Calculated properties

Sn₂RbCsO₃ (R-3m)
functional: r²SCAN-L
conventional cell volume (hexagonal axes): 525.4 Å³
number of atoms in the cell: 21
volume per atom: 25.02 Å³

Al₅Cu (I4/mcm)
functional: HSE06 hybrid DFT
conventional cell volume: 393.7 Å³
number of formula units Z: 4

Ga₂AlNa₃O₆ (C2/m)
functional: OFR2
conventional cell volume: 238.9 Å³
number of atoms in the cell: 24

CsGeBrCl₂ (Cm)
functional: r2SCAN meta-GGA
conventional cell volume (Z = 2): 336.2 Å³